DFT results

Calculations on Pu(TeO3)2 (P21/c) with r²SCAN yield a shear modulus of 30.2 GPa, a Young's modulus of 74.8 GPa, a Poisson ratio of 0.24, a density of 7.18 g/cm³, a hydrostatic bulk modulus of 45.3 GPa and a universal anisotropy index of 0.63.